Calculated properties

Task: estimate the r2SCAN+rVV10 shifted to the HSE06 gap result for Ba2CuUS5 (Cmc21).
Answer: refractive index along the a axis at 589 nm 2.83, n (E ∥ b, λ = 589 nm) 2.81 and index of refraction for c-polarized light (589 nm) 2.50